Task: estimate the r2SCAN result for RbAu2F7 in C2/c.
Answer: volume of the conventional unit cell (40 atoms) 698.8 Å³

Task: estimate the r2SCAN result for Ba1 Bi1 N1 O5 in Cm.
Answer: unit cell volume 532.2 Å³ and number of formula units Z 4

Q: What does PBEsol give for Ga1 La2 Si3 in Pmm2?
A: The unit cell volume is 128.0 Å³ and the number of atoms in the cell is 6.

Task: estimate the LDA result for Ge3 Pb1 in I-42d.
Answer: conventional cell volume (16 atoms) 424.5 Å³ and volume per atom 26.53 Å³